1. CoIr₅ in Amm2: DFT-r2SCAN resistivity times mean free path along worst axis 15.9 ×10⁻¹⁶ Ω m²
2. Ti₂Co₅GaB₂ in P4/mbm: DFT-r2SCAN electrons per atom (filled shells, Ti 3d) 2.8, band centre from the Fermi level (filled shells, Ti 3d) -2.70 eV, electrons per atom (filled shells, Co 3d) 7.9, band centre from the Fermi level (filled shells, Co 3d) -2.46 eV, electrons per atom (filled shells, Ga 4s) 1.2, band centre from the Fermi level (filled shells, Ga 4s) -7.74 eV